| compound | space group | case | theory | remark | result |
|---|---|---|---|---|---|
| rhombohedral SnCu | No. 166 | - | r2SCAN+rVV10 | doubtful | average electron speed at the Fermi level 13.29 10⁵ m/s |
| monoclinic MoCu | No. 11 | at the lattice parameters of MoAg | HSE06 | doubtful | average electron speed at the Fermi level 5.381 10⁵ m/s |
| tetragonal Sr2AgMg | No. 123 | - | LDA | doubtful | average electron speed at the Fermi level 4.005 10⁵ m/s |
| tetragonal La2ScCu | No. 99 | - | N12 | - | average electron speed at the Fermi level 2.284 10⁵ m/s; ħω_p (directional average) 3.458 eV; in-plane Drude plasma frequency 3.738 eV; intraband plasma frequency ωp (E ∥ c) 2.816 eV; (ρλ)_avg over directions 12.71 10⁻¹⁶ Ω m²; in-plane ρλ product 11.01 10⁻¹⁶ Ω m² |
| orthorhombic Ag3Al | No. 25 | - | optB88-vdW | doubtful | average electron speed at the Fermi level 9.064 10⁵ m/s |
| tetragonal InAs | No. 129 | - | r2SCAN+rVV10 | - | average electron speed at the Fermi level 3.985 10⁵ m/s |